crystal; symmetry; functional; estimated energy separation from the Ce³⁺ 5d state to the conduction band minimum [eV]
rhombohedral F₅H₂O₇Y₇; R3, No. 146; r2SCAN+U, at the ground state's structure; 1.17